{"compound": "YWN3", "space_group": "Ama2", "method": "DFT-r2SCAN", "B/G ratio": 1.98, "longitudinal wave velocity [km s⁻¹]": 5.62, "shear wave velocity [km s⁻¹]": 3.08, "average speed of sound [km s⁻¹]": 3.44, "characteristic Debye temperature Θ [K]": 417, "lower limit of lattice thermal conductivity [W/m·K]": 1.1}